We ran PET-MAD-S 1.6 (machine-learned potential) on PtMoO4 (P21212) and found that its energy per atom referenced to the P2/c atomic arrangement is 40.18 meV per atom.